When CuCdAlTe3 in Cm is calculated with HSE06, the cell volume V is 360.4 Å³ and the number of atoms in the cell is 12.
We ran r2SCAN+U on CsMnVF6 in Imma, No. 74 and found that its cell volume V is 598.7 Å³ and its number of formula units Z is 4.
When RbNa3Tl in Cmmm, No. 65 is calculated with r2SCAN+rVV10, the cell volume V is 831.2 Å³ and the number of atoms in the cell is 20.
When Pt3Si2 in R-3m, No. 166 is calculated with HSE06, the cell volume V (hexagonal axes) is 482.8 Å³, the number of formula units Z is 6 and the volume per atom is 16.09 Å³.
When Cs2TlBiCl6 in Fm-3m, No. 225 is calculated with PBEsol, the cell volume V (Z = 4) is 1443 Å³.
When CdZnO2 in P3m1, No. 156 is calculated with PBE, the cell volume V is 58.21 Å³ and the number of atoms in the cell is 4.
When B2 TiCo in Pm-3m is calculated with AM05, the cell volume V (Z = 1) is 25.18 Å³ and the volume per atom is 12.59 Å³.
When SnZn3Se4 in P4/mmm, No. 123 is calculated with rev-vdW-DF2, the cell volume V is 173.5 Å³ and the number of formula units Z is 1.
When Ga3AsSb2 in P-4m2, No. 115 is calculated with OFR2, the cell volume V is 313.2 Å³ and the number of atoms in the cell is 12.
When CdHfO3 in R-3, No. 148 is calculated with HSE06, the cell volume V (hexagonal axes, Z = 6) is 395.4 Å³.
When Cs2CrF4 in I4/mmm, No. 139 is calculated with PBEsol (remark: not the ground state), the cell volume V (14 atoms) is 269.5 Å³.
When Ca2PtRh3 in R-3m, No. 166 is calculated with PET-OMat-S (machine-learned potential), the cell volume V (hexagonal axes, 18 atoms) is 328.4 Å³.
We ran MACE-MPA-0 (machine-learned potential) on As3NbO7 in C222_1, No. 20 (remark: doubtful: it relaxed to a cell whose proportions differ from the given one's by over 8%) and found that its cell volume V (44 atoms) is 642.1 Å³.
We ran PET-OMAD-S (machine-learned potential) on In2AlGa2As4Sb in Cm, No. 8 and found that its cell volume V (20 atoms) is 519.7 Å³.
When CsHI2 in I4/mcm, No. 140 is calculated with SevenNet-0 (machine-learned potential), the cell volume V is 732.9 Å³ and the number of atoms in the cell is 16.
When Mn3InAl5 in Cmcm, No. 63 is calculated with r2SCAN, the cell volume V is 601.9 Å³ and the number of formula units Z is 4.
We ran r2SCAN on antiperovskite Ni3InN and found that its cell volume V (5 atoms) is 56.50 Å³.
When Hf2Fe2Ir2GaAl in P-4m2, No. 115 is calculated with r2SCAN, the cell volume V (8 atoms) is 116.2 Å³.
When Ge2SbGaTe5 in P3m1, No. 156 is calculated with LDA, the cell volume V (Z = 1) is 245.2 Å³.
When Sb(SeO4)F3 in P2_12_12_1, No. 19 is calculated with HSE06+D3, the cell volume V (Z = 4) is 533.5 Å³.
When Ni3S2 in Cmcm, No. 63 is calculated with PET-OMAD-S (machine-learned potential), the cell volume V is 234.0 Å³ and the number of atoms in the cell is 20.
We ran r2SCAN on KNaO in P4/nmm, No. 129 and found that its cell volume V (Z = 2) is 97.14 Å³ and its volume per atom is 16.19 Å³.
We ran Stillinger-Weber (force field) on Cd4Se3Te in Cm, No. 8 and found that its cell volume V is 466.8 Å³ and its number of formula units Z is 2.
We ran r2SCAN+U on Rb2MgCrF6 in I4/mmm and found that its cell volume V (20 atoms) is 283.4 Å³.